Computed values

[r²SCAN+rVV10] Rb6AlSb3 (P21/m), 121Sb Mössbauer spectrum: mean isomer shift δ with respect to InSb = 0.94 mm/s
[r²SCAN+rVV10] tetragonal CsRbCa2Sb2 (P4mm), 121Sb Mössbauer spectrum: mean isomer shift δ with respect to InSb = 1.33 mm/s
[r²SCAN] triclinic Ba3Sb2O6 (P-1), 121Sb Mössbauer spectrum: mean isomer shift δ with respect to InSb = -0.06 mm/s
[r²SCAN] tetragonal Sr2Cu6Sb5 (I4/mmm), 121Sb Mössbauer spectrum: mean isomer shift δ with respect to InSb = 1.10 mm/s